formula & symmetry & system & functional & result \\
\hline
orthorhombic Eu$_2$Pd$_3$ & Immm, orthorhombic & - & r2SCAN meta-GGA & formation energy -0.73 eV per atom \\
L12 Pt$_3$Ti & - & - & r2SCAN meta-GGA & highest mode slope 2.1 cm-1/GPa; highest mode Gruneisen parameter 3.10; least Gruneisen parameter of modes from 50 cm-1 3.1; bulk modulus 258 GPa \\
tetragonal BaPRu & P4/nmm, tetragonal & with the lattice vectors of SrRuP & r2SCAN meta-GGA & resistivity times mean free path, ρλ (along c) 22.06 10⁻¹⁶ Ω m² \\
monoclinic CaLa$_2$O$_6$Pd & P2$_1$/c, monoclinic & free holes & HSE06+SOC & Seebeck coefficient at 600 K (doping 1e+18 per cm³) 792 μV/K; Seebeck coefficient at 600 K (doping 1e+19 per cm³) 593 μV/K; Seebeck coefficient at 600 K (doping 1e+20 per cm³) 395 μV/K; Seebeck coefficient at 600 K (doping 1e+21 per cm³) 199 μV/K \\